First-principles data

monoclinic GaAl2PSb2 [Cm, #8] | PET-OMAD-S (machine-learned potential) | Debye temperature (elastic): 303.5 K
tetragonal TlBC4N4 [I-4m2, #119] | r²SCAN (remark: without LO-TO splitting) | maximum zone-center phonon frequency (no LO-TO splitting): 2299 cm-1
BaSb2O6 [P-31m] | GGA-PBEsol | static dielectric constant: 10.0
KMn2O4 [C2/m] | GGA-PBE | volume: 13.4 A^3/atom